tetragonal RbNa3O12 (#121)
functional: SevenNet-l3i5 (machine-learned potential)
volume of the conventional unit cell: 462.3 Å³
number of formula units Z: 2

tetragonal Ta3CuZn2 (#123)
functional: DFT (PBEsol)
volume of the conventional unit cell (6 atoms): 90.88 Å³
volume per atom: 15.15 Å³